DFT results

Task: estimate the r2SCAN+U+rVV10 result for Tl23Cu8MoBr48 in P1.
Answer: volume of the conventional unit cell 2389 Å³ and number of formula units Z 1

Task: estimate the r2SCAN meta-GGA result for Ag1 Al2 F12 Li1 Na4 in R3.
Answer: cell volume V (hexagonal axes, Z = 3) 684.0 Å³ and volume per atom 11.40 Å³

Q: What does r2SCAN meta-GGA give for Co1 Hf1 V2 in P3m1?
A: The volume of the conventional unit cell is 174.6 Å³, the number of atoms in the cell is 12 and the volume per atom is 14.55 Å³.

Task: estimate the r2SCAN+rVV10 result for C₁₂H₂₄Br₈Fe₃N₂₄ in P3̄.
Answer: unit cell volume 907.4 Å³, number of atoms in the cell 71 and volume per atom 12.78 Å³

Q: What does GGA-PBE give for Hf2 Rh3 Si2 in Pbam?
A: The cell volume is 219.1 Å³ and the number of formula units Z is 2.

Task: estimate the r2SCAN+U+rVV10 result for Cl6 K1 Mo1 Tl1 in P3̄1c.
Answer: conventional cell volume (18 atoms) 549.2 Å³

Q: What does r2SCAN meta-GGA give for Ta1 V8 W3 in P3m1?
A: The cell volume V (Z = 1) is 171.5 Å³.

Q: What does HSE06 hybrid DFT give for Ag1 Au4 Sn1 in F4̄3m?
A: The unit cell volume (Z = 4) is 476.2 Å³ and the volume per atom is 19.84 Å³.

Task: estimate the r2SCAN meta-GGA result for La2AlO3N in I4mm.
Answer: unit cell volume 181.6 Å³ and number of atoms in the cell 14

Q: What does r2SCAN meta-GGA give for Rh5 U1 Zn2 in I4/mmm?
A: The unit-cell volume is 233.4 Å³ and the number of atoms in the cell is 16.

Q: What does r2SCAN meta-GGA give for Cu3 P1 in P6₃/mmc?
A: The volume of the conventional unit cell is 99.68 Å³ and the number of atoms in the cell is 8.

Task: estimate the r2SCAN meta-GGA result for Fe14CoAl in R3m.
Answer: conventional cell volume (hexagonal axes) 564.5 Å³, number of formula units Z 3 and volume per atom 11.76 Å³

Q: What does DFT-LDA give for CdSnSeTe in P3m1?
A: The unit-cell volume (8 atoms) is 245.1 Å³ and the volume per atom is 30.64 Å³.

Q: What does r2SCAN meta-GGA give for Al10 Fe2 La1 in Cmcm?
A: The unit cell volume (52 atoms) is 828.9 Å³ and the volume per atom is 15.94 Å³.

Task: estimate the r2SCAN meta-GGA result for Au6 Ge1 In2 Sn7 Sr4 in I4̄2m.
Answer: volume of the unit cell 1014 Å³, number of formula units Z 2 and volume per atom 25.34 Å³

Q: What does MACE-MPA-0 (machine-learned potential) give for C5 Ta2 W3 in Amm2?
A: The unit cell volume (Z = 2) is 214.8 Å³.

Q: What does r2SCAN meta-GGA give for Sn19 Sr4 Zn4 in I4̄3m?
A: The volume of the unit cell is 1646 Å³ and the number of atoms in the cell is 54.

Q: What does GGA-PBEsol give for Ag1 Al1 Y1 in Imm2?
A: The unit cell volume (12 atoms) is 250.6 Å³ and the volume per atom is 20.88 Å³.

Q: What does GGA-PBE give for Er1 H1 Te1 in P6₃/mmc?
A: The cell volume is 114.9 Å³, the number of atoms in the cell is 6 and the volume per atom is 19.15 Å³.

Task: estimate the MACE-MPA-0 (machine-learned potential) result for Eu1 La1 O3 in P3m1.
Answer: cell volume 79.58 Å³ and number of atoms in the cell 5

Task: estimate the PBE+U result for As3 Gd2 Rh1 in Pnma.
Answer: unit cell volume (24 atoms) 541.0 Å³ and volume per atom 22.54 Å³

Q: What does GGA-PBE give for Ni4 Si1 Tb1 in Cmmm?
A: The conventional cell volume is 164.3 Å³ and the number of formula units Z is 2.

Task: estimate the HISS result for Au1 Cu1 F6 in R3̄.
Answer: unit cell volume (hexagonal axes, 24 atoms) 367.3 Å³

Task: estimate the r2SCAN+D3(BJ) result for Zr3Se2S4 in P-1.
Answer: unit-cell volume 213.9 Å³ and number of atoms in the cell 9

Q: What does r2SCAN meta-GGA give for As1 O4 Zr1 in Cm?
A: The cell volume (24 atoms) is 357.4 Å³.

Task: estimate the Stillinger-Weber (force field) result for Zn5SeTe4 in I-4.
Answer: cell volume V (20 atoms) 543.3 Å³

Task: estimate the GGA-PBE result for WMo in P21/m.
Answer: unit cell volume (4 atoms) 63.77 Å³

Task: estimate the PET-OMAD-S (machine-learned potential) result for Ag3 Au1 Bi3 Sb1 in Pmm2.
Answer: unit cell volume 194.2 Å³ and number of atoms in the cell 8

Task: estimate the r2SCAN+D3(BJ) result for ZrCl4 in P2/c (remark: doubtful).
Answer: conventional cell volume (Z = 2) 272.8 Å³

Task: estimate the r2SCAN+rVV10 result for Cu2 Pt1 in C2/m.
Answer: volume of the unit cell 152.4 Å³ and number of atoms in the cell 12

Task: estimate the r2SCAN meta-GGA result for Rb2CdO2 in Ibam.
Answer: unit cell volume 425.7 Å³ and number of atoms in the cell 20

Q: What does r2SCAN meta-GGA give for Co1 Fe1 Li4 S4 in I222?
A: The unit cell volume (20 atoms) is 324.8 Å³.